First-principles data

formula; symmetry; theory; result
NiIn31Te16S32; Cm; r2SCAN+rVV10; "unit cell volume 4912 Å³; number of formula units Z 2"
Ba2TiNbO6; P4/mmm; MACE-MPA-0 (machine-learned potential); "unit cell volume 137.9 Å³; number of atoms in the cell 10"
B2 ScRu; Pm-3m; r2SCANh; "unit cell volume 32.38 Å³; number of formula units Z 1"
Rb2Mn6O7; P42/mnm; PBE+U; "unit cell volume (Z = 2) 460.2 Å³; volume per atom 15.34 Å³"
NbNi5; P-62m; DFT-PBEsol; "unit cell volume 68.40 Å³; number of atoms in the cell 6"
HfZrOsPdSb2; R3m; DFT-PBEsol; "unit cell volume (hexagonal axes) 374.4 Å³; number of atoms in the cell 18; volume per atom 20.80 Å³"
rock-salt ScP; Fm-3m; vdW-DF-C09; "unit cell volume 145.9 Å³; number of formula units Z 4; volume per atom 18.24 Å³"
YAsS; Pnma; DFT-r2SCAN; "unit cell volume 249.8 Å³; number of atoms in the cell 12"